First-principles data

NbVSb4 [Cm, No. 8]; r²SCAN; bulk modulus (K): 84.6 GPa
Ba4ZrN4 [P-1, No. 2]; r²SCAN; bulk modulus (K): 54.4 GPa
Sr4OI6 [P63mc, No. 186]; r²SCAN+rVV10; bulk modulus (K): 28.9 GPa
CaYAg [I4mm, No. 107]; r²SCAN; bulk modulus (K): 32.4 GPa